Simulation summary

Task: estimate the r²SCAN result for a solid solution of manganese in silver.
Answer: change in stacking fault energy per unit solute concentration 0.123 mJ/m² per at.%, SFE of the pure metal 18.212 mJ/m² and change in crystal volume due to one solute atom -1.142 Å^3